DFT results

formula	space group	theory	remark	total spin moment [μB/formula unit]
VCr2Pd	Ama2	r2SCAN	doubtful; another spin order may be lower	2.32
PtFe2Pd	P4/mmm	vdW-DF-cx	-	6.61
BiTa6O10(AsO4)5	P2	r2SCAN+rVV10	-	0.00
CoTeMoO6	P2_12_12	r2SCAN+rVV10	not the ground state	3.00